| Compound | Space group | Case | Functional | Remark | Result |
|---|---|---|---|---|---|
| PtY6Se5 | C2/m, monoclinic | - | r2SCAN meta-GGA | - | 400–700 nm absorption cross section per volume of a sphere in water in the small-particle limit 23 μm²/μm³; 700–1350 nm absorption cross section per volume of a sphere in water in the small-particle limit 9.6 μm²/μm³ |
| Ca2V3O8 | P63 | at 300 K | r²SCAN+U | - | lattice thermal conductivity along the a axis 3.3 W/m-K; κ_L,b 3.3 W/m-K; lattice part of the thermal conductivity along c 2.3 W/m-K |
| Rh4Ni5 | I4/mmm, tetragonal | - | DFT-LDA | the magnetic order is undecided | total magnetic moment per atom 0.33 μ_B/atom |
| Fm-3m KCl(100) on I4/mmm Ca4As2O(001) | - | - | r²SCAN+rVV10 | - | interfacial work of separation 0.768 J/m^2; shortest film–substrate distance 2.82 angstrom; interface dipole -1.14 eV |
| Cu5AgGe5BO18 | P1, triclinic | - | r²SCAN+U | - | V/N 16.4 Å³ per atom |
| Ba3TiSn2O9 | P-3m1 | - | r2SCAN meta-GGA | - | frequency of the most intense IR-active phonon 231 cm-1; maximum IR mode intensity 7382 km/mol; total IR intensity 17019 km/mol; highest polar LO phonon frequency 752 cm-1 |
| BiAg2SbSe4 | Imma, orthorhombic | - | DFT (PBEsol) | - | K_0 69 GPa |
| Li2Ni(CO3)2 | P21/c | - | r²SCAN+U | - | calculated min. direct gap 4.68 eV |
| C17H18N2S2 | P-1, triclinic | - | r²SCAN+rVV10 | - | ΔE_f -0.04 eV atom⁻¹ |
| PbFCl-type LaSeF | P4/nmm | - | DFT (PBEsol) | - | frequency of the lowest Γ-point optical mode (negative values denote imaginary frequencies) 80.93 cm-1 |
| Cu2Ni3Ca | P6/mmm, hexagonal | - | r2SCAN meta-GGA | - | elastic constant C11 193 GPa; elastic constant C12 79.4 GPa; elastic constant C13 85.4 GPa; elastic constant C33 262 GPa; elastic constant C44 64.0 GPa |
| Pr2C2Te | C2/c, monoclinic | - | r2SCAN meta-GGA | - | ΔE_f -0.90 eV atom⁻¹ |
| Pt4La5 | C2/m, monoclinic | (201) face | r2SCAN meta-GGA | - | vacuum work function 2.82 eV |
| Ni2C | R-3m, rhombohedral | - | r2SCAN meta-GGA | the magnetic order is undecided | largest local moment 0.84 μ_B; net magnetization 0.56 T; abs(P(E_F)) 68 %; energy of the lowest non-ferromagnetic order relative to the ferromagnetic state 0.0 meV per magnetic atom |
| alpha-PbO2-type SnO2 | Pbcn | Nb on Sn's site | HSE06 hybrid DFT | - | donor level (0/+1) above E_v 3.11 eV; donor level (0/+1) below E_c 0.02 eV |
| TaBaKS4 | P21/m, monoclinic | - | r²SCAN+rVV10 | - | elastic constant C11 37.4 GPa; elastic constant C12 11.1 GPa; elastic constant C13 17.5 GPa; elastic constant C22 43.7 GPa; elastic constant C23 9.2 GPa; elastic constant C33 30.6 GPa |